Simulation summary

Ta3WB4 [Amm2] / r²SCAN / Ta 5d PDOS at E_F (states/eV/Ta atom) 0.42 / W 5d PDOS at E_F (states/eV/W atom) 0.56 / B 2p PDOS at E_F (states/eV/B atom) 0.070
AuP2O6 [C2/c] / r²SCAN / 5d-projected electron count per Au site in the occupied bands 9.2 / VBM-referenced center of mass of the occupied Au 5d partial DOS -3.04 eV / 3p-projected electron count per P site in the occupied bands 1.0 / VBM-referenced center of mass of the occupied P 3p partial DOS -7.01 eV / 2p-projected electron count per O site in the occupied bands 4.8 / VBM-referenced center of mass of the occupied O 2p partial DOS -4.67 eV
FeGaIrO6 [P-31c] / r2SCAN+U / EFG V_zz (O) 6.46 ×10²¹ V/m² / oxygen electric field gradient (EFG) asymmetry parameter 0.87 / magnitude of C_Q(O) 4.00 MHz / max. NQR freq. (O) 1.08 MHz
LuVO4 (lutetium orthovanadate) [P4/nbm] / r²SCAN / energy above the hull (EAH) 75 meV atom⁻¹ / cohesive energy 6.57 eV per atom / theoretical density 7.18 g/cm^3 [measured: LuVO4 (zircon-type, I41/amd): density = 6.266 g/cm³ (single crystal, 296 K, X-ray density, single-crystal X-ray diffraction)]
TlAlCl4 (thallium tetrachloroaluminate) [Pnma], hole-type charge carriers / HSE06 + spin-orbit coupling / Seebeck coefficient S at T = 600 K and doping concentration 1e+18 cm⁻³ 715 μV/K / Seebeck coefficient S at T = 600 K and doping concentration 1e+19 cm⁻³ 517 μV/K / Seebeck coefficient S at T = 600 K and doping concentration 1e+20 cm⁻³ 319 μV/K / Seebeck coefficient S at T = 600 K and doping concentration 1e+21 cm⁻³ 128 μV/K
RbCaPO4 [P2_1/m] / r²SCAN / distance between the nearest phosphorus and oxygen atoms 1.54 Å / distance between the nearest calcium and oxygen atoms 2.35 Å / distance between the nearest rubidium and oxygen atoms 2.89 Å
Y5P4Se [Immm] / r²SCAN / real dielectric function ε_1(633 nm) 9.7 / imaginary permittivity ε″ at 633 nm 5.7
Tl3MoCl7 [Cm] / r2SCAN+U+rVV10 / hole effective mass along the b axis 0.97 m₀ / m* of holes at 9° from the c-axis 2.0 m₀ / m* of holes at 9° from the normal to (100) 7.7 m₀
Sc2Se3 (scandium(III) selenide) [R-3], hole-type charge carriers / HSE06 + spin-orbit coupling / Seebeck coefficient S at T = 300 K and doping concentration 1e+18 cm⁻³ 408 μV/K / Seebeck coefficient S at T = 300 K and doping concentration 1e+19 cm⁻³ 225 μV/K / Seebeck coefficient S at T = 300 K and doping concentration 1e+20 cm⁻³ 94 μV/K / Seebeck coefficient S at T = 300 K and doping concentration 1e+21 cm⁻³ 28 μV/K
K6OTe2 [P-3m1] / GGA-PBEsol (remark: doubtful: two programs disagree under PBEsol) / frequency of the lowest Γ-point optical mode (negative values denote imaginary frequencies) 34.37 cm-1
Ag7AsSe2S4 [P2_13] / r²SCAN / shear modulus G 13 GPa / Young's modulus of elasticity 36 GPa
triclinic magnesium pyroborate, magnesium vacancy, Wyckoff position 2i (0.27, 0.63, 0.9), at the chemical potential limit that most favours the defect / r2SCAN with HSE06 band edges (remark: further charges may be stable) / E_form (E_F at midgap) 0.98 eV